DFT results

According to r2SCAN, pyrochlore Sm2Zr2O7 has an enthalpy of formation of -3.77 eV atom⁻¹. In experiments on it, the formation enthalpy is -973 kcal/mol (298 K). According to PBEsol, Rb2SeBr4I2 (C2/m, No. 12) has an enthalpy of formation of -1.02 eV atom⁻¹. At the r2SCAN+U level, LiCeSnCl6 (P-31c) shows an enthalpy of formation of -1.99 eV atom⁻¹. At the r2SCAN level, SrCaRhCu (Amm2) shows an enthalpy of formation of -0.21 eV atom⁻¹. At the AM05 level, K2ZnSnSe4 (I-42m, No. 121) shows an enthalpy of formation of -0.86 eV atom⁻¹. At the r2SCAN level, ZnAl2SnO6 (R3, No. 146) shows an enthalpy of formation of -2.52 eV atom⁻¹. According to r2SCAN, TmNi4In (F-43m, No. 216) has an enthalpy of formation of -0.41 eV atom⁻¹. At the r2SCAN+D4 level, Ba3ZnO4 (R-3c, No. 167) shows an enthalpy of formation of -2.54 eV atom⁻¹. According to BEEF-vdW, Cs2ZnSi (Cmcm, No. 63) has an enthalpy of formation of -0.03 eV atom⁻¹. According to optB88-vdW, aragonite-type SrCO3 has an enthalpy of formation of -2.49 eV atom⁻¹. In experiments on it, the formation enthalpy is -1218.7 kJ/mol (strontianite, 298 K). At the r2SCAN level, FeAuO (Cm) shows an enthalpy of formation of -0.75 eV atom⁻¹. According to r2SCAN, Zr2Ti3Cu2 (R3m, No. 160) has an enthalpy of formation of -0.03 eV atom⁻¹. According to PBEsol, Cu3Ge (I4/mmm, No. 139) has an enthalpy of formation of -0.01 eV atom⁻¹. According to PET-OMAD-S (machine-learned potential), Zr2Pt2GaBi (I-42d, No. 122) has an enthalpy of formation of -0.87 eV atom⁻¹. According to r2SCAN, YMoAlC (Amm2, No. 38) has an enthalpy of formation of -0.41 eV atom⁻¹. According to HSE06, Pt6ZnGa (Cmmm, No. 65) has an enthalpy of formation of -0.41 eV atom⁻¹. At the r2SCAN level, La2Cu7AgSi4 (Cm, No. 8) shows an enthalpy of formation of -0.38 eV atom⁻¹. At the HSE06 level, NiLuZn (P-62m, No. 189) shows an enthalpy of formation of -0.27 eV atom⁻¹. According to vdW-DF, Mg2ZnCdO4 (P-1, No. 2) (remark: doubtful: it includes the strain energy of another functional's geometry) has an enthalpy of formation of -2.07 eV atom⁻¹. According to r2SCAN, Mo2C (Pnnm, No. 58) has an enthalpy of formation of -0.13 eV atom⁻¹. In the lab, Mo2C (hexagonal, P63/mmc) shows a formation enthalpy of -11 kcal/mol. According to MS-PBEl, SrGaAlS4 (P4/nbm, No. 125) has an enthalpy of formation of -1.35 eV atom⁻¹. According to r2SCAN, BaMg2PdZn (P4/mmm, No. 123) has an enthalpy of formation of -0.32 eV atom⁻¹. At the r2SCAN level, HfZrGe2O8 (Cm, No. 8) shows an enthalpy of formation of -2.70 eV atom⁻¹. At the r2SCAN level, Sr2Rh4InBi3 (P-4m2) shows an enthalpy of formation of -0.50 eV atom⁻¹. According to r2SCAN+rVV10, RaTeSe2 (Pm, No. 6) has an enthalpy of formation of -1.20 eV atom⁻¹. According to r2SCAN, Ba3Ga2 (Cmmm, No. 65) has an enthalpy of formation of -0.34 eV atom⁻¹. According to PBEsol, Ca6HfS8 (Fm-3m) has an enthalpy of formation of -2.11 eV atom⁻¹. At the r2SCAN level, Ca2MnPt7P3 (I-4m2, No. 119) shows an enthalpy of formation of -0.97 eV atom⁻¹. According to r2SCAN, Nb6ZnIn (Cmmm) has an enthalpy of formation of -0.04 eV atom⁻¹. At the PBEsol level, HfZrO4 (I41/a) shows an enthalpy of formation of -3.59 eV atom⁻¹. According to HSE06, Na2MgCl2Br2 (Cmmm) has an enthalpy of formation of -1.84 eV atom⁻¹. At the PBEsol level, HfTiAsSb (P3m1, No. 156) (P3m1 atomic arrangement with 25% mixed pairs) shows an enthalpy of formation of -0.73 eV atom⁻¹.